{"formula": "MgZnTe2", "sg": "I-42d", "case": "+1% biaxial strain in the (110) plane, other dimensions held", "xc": "r²SCAN", "frequency of the lowest Γ-point optical mode (negative values denote imaginary frequencies) [cm-1]": 59.11}
{"formula": "La2Zr2O5Se2", "sg": "I4/mmm", "xc": "r²SCAN", "11 component of the elastic stiffness tensor in Voigt notation [GPa]": 215, "12 component of the elastic stiffness tensor in Voigt notation [GPa]": 72.1, "13 component of the elastic stiffness tensor in Voigt notation [GPa]": 76.4, "33 component of the elastic stiffness tensor in Voigt notation [GPa]": 142, "44 component of the elastic stiffness tensor in Voigt notation [GPa]": 34.3, "66 component of the elastic stiffness tensor in Voigt notation [GPa]": 87.9}
{"formula": "YCsO2", "sg": "P63/mmc", "xc": "r²SCAN", "frequency of the lowest Γ-point optical mode (negative values denote imaginary frequencies) [cm-1]": -76.03, "⟨ε∞⟩": 3.599, "direction-averaged n(0)": 1.897}
{"formula": "orthorhombic BaCaZnP₂ (barium calcium zinc phosphide)", "sg": "Cmc2₁", "xc": "r2SCAN and r2SCAN+rVV10", "index of refraction for a-polarized light": 2.987, "refractive index for light polarized along the b axis": 2.980, "refractive index nc (E ∥ c)": 2.955}